Simulation summary

[r²SCAN+rVV10] amorphous boron silicon sodium oxide (Si/(B+Si+Na) = 0.22, Na/(B+Si+Na) = 0.08) (remark: a learned potential made the glass): minimum thermal conductivity at 300 K (Cahill-Pohl model) = 0.90 W/m-K, Cahill-Pohl lower limit to the thermal conductivity at high T = 0.99 W/m-K, longitudinal speed of sound = 4.36 km/s, shear sound velocity = 2.60 km/s
[r²SCAN+rVV10] amorphous Zn52In33Si15 oxide (remark: a learned potential made the glass): minimum thermal conductivity at 300 K (Cahill-Pohl model) = 0.93 W/m-K, Cahill-Pohl lower limit to the thermal conductivity at high T = 1.0 W/m-K, longitudinal speed of sound = 5.08 km/s, shear sound velocity = 2.51 km/s
[r²SCAN+rVV10] amorphous indium silicon oxide (In₀.₉₂Si₀.₀₈O₁.₅₄) (remark: a learned potential made the glass): minimum thermal conductivity at 300 K (Cahill-Pohl model) = 0.89 W/m-K, Cahill-Pohl lower limit to the thermal conductivity at high T = 0.99 W/m-K, longitudinal speed of sound = 4.97 km/s, shear sound velocity = 2.49 km/s
[r²SCAN+rVV10] amorphous S-Te-Sb-Ge (19 at.% Te, 18 at.% Sb and 5 at.% Ge, balance S) (remark: a learned potential made the glass; its conductivities tend to be high): minimum thermal conductivity at 300 K (Cahill-Pohl model) = 0.30 W/m-K, Cahill-Pohl lower limit to the thermal conductivity at high T = 0.30 W/m-K, longitudinal speed of sound = 2.46 km/s, shear sound velocity = 1.33 km/s
[r²SCAN+rVV10] amorphous zirconium lanthanum silicon titanium oxide (La/(Zr+La+Si+Ti) = 0.26, Si/(Zr+La+Si+Ti) = 0.26, Ti/(Zr+La+Si+Ti) = 0.12) (remark: a learned potential made the glass): minimum thermal conductivity at 300 K (Cahill-Pohl model) = 0.95 W/m-K, Cahill-Pohl lower limit to the thermal conductivity at high T = 1.1 W/m-K, longitudinal speed of sound = 5.38 km/s, shear sound velocity = 2.79 km/s
[r²SCAN+rVV10] amorphous As-Se-Ga (36 at.% Se and 28 at.% Ga, balance As) (remark: a learned potential made the glass; its conductivities tend to be high): minimum thermal conductivity at 300 K (Cahill-Pohl model) = 0.42 W/m-K, Cahill-Pohl lower limit to the thermal conductivity at high T = 0.43 W/m-K, longitudinal speed of sound = 3.18 km/s, shear sound velocity = 1.79 km/s
[r²SCAN+rVV10] amorphous Zr-doped SiO₂ (8 cation % Zr) (remark: a learned potential made the glass): minimum thermal conductivity at 300 K (Cahill-Pohl model) = 0.99 W/m-K, Cahill-Pohl lower limit to the thermal conductivity at high T = 1.1 W/m-K, longitudinal speed of sound = 5.51 km/s, shear sound velocity = 3.33 km/s
[r²SCAN+rVV10] amorphous Al46Ta38Hf16 oxide (remark: a learned potential made the glass): minimum thermal conductivity at 300 K (Cahill-Pohl model) = 0.99 W/m-K, Cahill-Pohl lower limit to the thermal conductivity at high T = 1.1 W/m-K, longitudinal speed of sound = 5.14 km/s, shear sound velocity = 2.75 km/s